DFT results

Compound  Space group  Case  Functional  Result  lab value
Rh3CoGa4  P4/mmm  (110)-oriented surface, film 6.3 angstroms in thickness  PBEsol+DMFT  γ 18.688 mJ/(mol K²)  -
beta-TeO3  -  external pressure of 4 GPa  PET-OMAD-S (machine-learned potential)  lowest Γ-point phonon frequency excluding acoustic modes (imaginary reported as negative) 168.6 cm-1; linear CTE α_avg (300 K) 7.700 ×10⁻⁶ K⁻¹; linear thermal expansivity normal to the c-axis at room temperature 8.038 ×10⁻⁶ K⁻¹; linear thermal expansivity along c at room temperature 7.025 ×10⁻⁶ K⁻¹; mean Gruneisen parameter ⟨γ⟩ (300 K) 0.952; heat capacity at room temperature under constant pressure 73.88 J/(mol K)  -
Ti2Ni2Cu2InGa  P-4m2  -  r2SCAN meta-GGA  energy above hull (E_hull) 14 meV/atom; cohesive energy 4.31 eV atom⁻¹; electronic density of states at the Fermi level N(EF) 0.46 per eV per atom; Sommerfeld parameter γ from the bare DOS at EF 8.56 mJ/(mol K²); mass per unit volume 8.02 g/cm^3  -
Y4InGa12  Im-3m  -  r2SCAN meta-GGA  energy above hull (E_hull) 47 meV/atom; cohesive energy 3.62 eV atom⁻¹; electronic density of states at the Fermi level N(EF) 0.44 per eV per atom; Sommerfeld parameter γ from the bare DOS at EF 17.5 mJ/(mol K²); mass per unit volume 6.49 g/cm^3  -
Cu2ZnSiS4  Pc  -  r2SCAN meta-GGA  vibrational entropy S_vib at T = 50 K 22.4 J/(mol K); vibrational entropy S_vib at T = 100 K 70.4 J/(mol K); vibrational entropy S_vib at T = 200 K 157.6 J/(mol K); vibrational entropy S_vib at T = 298 K 223.2 J/(mol K); vibrational entropy S_vib at T = 600 K 352.8 J/(mol K); vibrational entropy S_vib at T = 1000 K 452.8 J/(mol K)  -
CaTa2O6  C2/m  -  DFT (PBEsol)  average ε∞ 4.028; linear CTE α_avg (300 K) 4.858 ×10⁻⁶ K⁻¹; mean Gruneisen parameter ⟨γ⟩ (300 K) 0.629; heat capacity at room temperature under constant pressure 171.27 J/(mol K); entropy S at T = 298.15 K 185.67 J/(mol K); zero-frequency electronic refractive index (directional average) 2.007  -
Ni3PdPt3  R-3  -  r2SCAN meta-GGA  energy above hull (E_hull) 54 meV/atom; cohesive energy 5.07 eV atom⁻¹; electronic density of states at the Fermi level N(EF) 0.98 per eV per atom; Sommerfeld parameter γ from the bare DOS at EF 16.10 mJ/(mol K²); mass per unit volume 15.29 g/cm^3; spin-orbit-corrected formation energy per atom -0.054 eV atom⁻¹  -
Ag6MnSe4  I-42m  -  r2SCAN meta-GGA  energy above hull (E_hull) 51 meV/atom; cohesive energy 3.01 eV atom⁻¹; electronic density of states at the Fermi level N(EF) 0.015 per eV per atom; Sommerfeld parameter γ from the bare DOS at EF 0.4 mJ/(mol K²); mass per unit volume 7.27 g/cm^3  -
CeCo9Ge4  I4/mcm  -  r2SCAN meta-GGA  energy above hull (E_hull) 31 meV/atom; cohesive energy 4.62 eV atom⁻¹; electronic density of states at the Fermi level N(EF) 0.68 per eV per atom; Sommerfeld parameter γ from the bare DOS at EF 22.4 mJ/(mol K²); mass per unit volume 8.63 g/cm^3  -
Rh2Sn3Si  Fmm2  -  PBEsol+DMFT  γ 5.844 mJ/(mol K²)  -
Ce2Pt2In  P4/mbm  -  r2SCAN meta-GGA  energy above hull (E_hull) 2 meV/atom; cohesive energy 5.46 eV atom⁻¹; electronic density of states at the Fermi level N(EF) 1.26 per eV per atom; Sommerfeld parameter γ from the bare DOS at EF 14.90 mJ/(mol K²); mass per unit volume 11.08 g/cm^3; spin-orbit-corrected formation energy per atom -1.092 eV atom⁻¹  -
1T'-MoTe2  -  -  r²SCAN+rVV10  vibrational entropy S_vib at T = 50 K 13.8 J/(mol K); vibrational entropy S_vib at T = 100 K 40.5 J/(mol K); vibrational entropy S_vib at T = 200 K 82.5 J/(mol K); vibrational entropy S_vib at T = 298 K 110.1 J/(mol K); vibrational entropy S_vib at T = 600 K 161.1 J/(mol K); vibrational entropy S_vib at T = 1000 K 198.9 J/(mol K)  MoTe2 (P63/mmc): standard entropy 115.27 J/(mol K)
Au3Sn5Sb  P2/m  -  r2SCAN meta-GGA  energy above hull (E_hull) 1 meV/atom; cohesive energy 3.34 eV atom⁻¹; electronic density of states at the Fermi level N(EF) 0.32 per eV per atom; Sommerfeld parameter γ from the bare DOS at EF 6.66 mJ/(mol K²); mass per unit volume 9.43 g/cm^3; spin-orbit-corrected formation energy per atom -0.120 eV atom⁻¹  -
HfSe  P-6m2  -  PET-OMAD-S (machine-learned potential)  lowest Γ-point phonon frequency excluding acoustic modes (imaginary reported as negative) 223.0 cm-1; linear CTE α_avg (300 K) 8.175 ×10⁻⁶ K⁻¹; mean Gruneisen parameter ⟨γ⟩ (300 K) 1.597; heat capacity at room temperature under constant pressure 47.72 J/(mol K); entropy S at T = 298.15 K 66.32 J/(mol K)  -
YMg5  P4/mmm  -  r2SCAN meta-GGA  energy above hull (E_hull) 25 meV/atom; cohesive energy 2.16 eV atom⁻¹; electronic density of states at the Fermi level N(EF) 0.46 per eV per atom; Sommerfeld parameter γ from the bare DOS at EF 6.42 mJ/(mol K²); mass per unit volume 2.41 g/cm^3  -
Ba2ZrMoO6  I4/mmm  -  r²SCAN+U  CV,m at 50 K 41 J/(mol K); CV,m at 100 K 102 J/(mol K); CV,m at 200 K 173 J/(mol K); CV,m at 298 K 205 J/(mol K); CV,m at 600 K 236 J/(mol K); CV,m at 1000 K 244 J/(mol K)  -